Calculated properties

With r2SCAN+rVV10, we obtain for tetragonal MnAl2Te4 (I-42m) a crystallographic density D_x of 4.71 g/cm3, an E_compound − E_competing phases of 10 meV/atom and a cohesive energy of 3.53 eV atom⁻¹. Calculations on tetragonal CaIn2Sn (P4/mmm) with DFT (PBEsol) yield a crystallographic density D_x of 6.39 g/cm3 and a density of states at the Fermi level of 0.45 per eV per atom. With DFT (PBE), we obtain for cubic Sc4CuAg3 (Im-3m) a crystallographic density D_x of 6.00 g/cm3, an E_compound − E_competing phases of 17 meV/atom, a cohesive energy of 3.72 eV atom⁻¹ and a density of states at the Fermi level of 0.75 per eV per atom. With DFT (r2SCAN), we obtain for tetragonal La3ZrSb2 (P-4m2) a crystallographic density D_x of 6.69 g/cm3, an E_compound − E_competing phases of 152 meV/atom, a cohesive energy of 4.66 eV atom⁻¹ and a density of states at the Fermi level of 0.77 per eV per atom.